DFT results

| crystal | symmetry | functional | result |
|---|---|---|---|
| ZnMnSeS | No. 160 | r2SCAN meta-GGA | vibrational entropy (50 K) 17.6 J/(mol K); vibrational entropy (100 K) 48.0 J/(mol K); vibrational entropy (200 K) 99.2 J/(mol K); vibrational entropy (298 K) 134.8 J/(mol K); vibrational entropy (600 K) 201.6 J/(mol K); vibrational entropy (1000 K) 252.0 J/(mol K) |
| Hf2ZrIr2CuAl3 | No. 38 | r2SCAN meta-GGA | energy above hull 25 meV/atom; cohesive energy 6.08 eV/atom; states at Fermi level 0.26 per eV per atom; unenhanced Sommerfeld coefficient 5.49 mJ/(mol K²); density 10.71 g/cm³; formation energy with spin-orbit coupling -0.823 eV/atom |
| Sr2ZrVO6 | P-1 | r2SCAN+U | isochoric heat capacity (50 K) 36 J/(mol K); isochoric heat capacity (100 K) 95 J/(mol K); isochoric heat capacity (200 K) 167 J/(mol K); isochoric heat capacity (298 K) 202 J/(mol K); isochoric heat capacity (600 K) 235 J/(mol K); isochoric heat capacity (1000 K) 244 J/(mol K) |
| NpGa4 | Imma | r2SCAN meta-GGA | energy above hull 6 meV/atom; cohesive energy 3.53 eV/atom; states at Fermi level 0.28 per eV per atom; unenhanced Sommerfeld coefficient 3.25 mJ/(mol K²); density 9.05 g/cm³; formation energy with spin-orbit coupling -0.361 eV/atom |